DFT results

[r2SCAN] Gd3MnAlS7 in #173, 300 K: a-axis lattice thermal conductivity = 1.5 W/(m·K), κ_lat (b axis) = 1.5 W/(m·K), lattice thermal conductivity along the c axis = 2.3 W/(m·K)